Calculated properties

crystal & space group & system & method & result \\
\hline
BaTlPS$_4$ & P2$_1$/m, #11 & - & r2SCAN+rVV10 & C46 -0.6 GPa \\
hafnium molybdate & P$\bar{3}$m1, #164 & holes & r2SCAN + spin-orbit coupling & highest power factor normalised by the relaxation time at room temperature 22 ×10¹⁰ W/(m K² s); highest power factor normalised by the relaxation time at 600 K 29 ×10¹⁰ W/(m K² s); highest power factor normalised by the relaxation time at 900 K 31 ×10¹⁰ W/(m K² s) \\
Pd$_2$CaP$_2$ & I4/mmm, #139 & (112) slab & r2SCAN+rVV10 & surface energy σ 1.08 J/m² \\
Be$_4$RuMn & F$\bar{4}$3m, #216 & 99Ru Mössbauer effect & r2SCAN meta-GGA & Ru Mössbauer isomer shift with respect to ruthenium metal -0.18 mm/s; Ru Mössbauer quadrupole coupling constant e²qQ 0.00 mm/s \\